Formula, Symmetry, System, Functional, Remark, Result
Ni5Zn2Al, "I4/mmm, #139", -, r²SCAN, "metallic, and in good metals electrons carry most of the heat", K/μ 2.63; compressional wave velocity 5.80 km s⁻¹; shear-wave speed cs 2.91 km s⁻¹; average sound speed v_avg 3.26 km s⁻¹; Debye temperature TD 434 K; κ_min 1.3 W m-1 K-1
BaPdO2, "Cmcm, #63", -, r²SCAN, -, electron Fröhlich coupling constant 3.82; polaronic binding energy of a conduction electron 153 meV; mean longitudinal optical phonon energy 38 meV
Heusler ScNi2Sn, "Fm-3m, #225", -, r²SCAN, -, dip position in the reflection spectrum 500 nm; dip reflectance 35 %
Ba3Zn4Ge2, C2/m, "(110) surface, 12.4 Å film", HSE06, -, work function 3.07 eV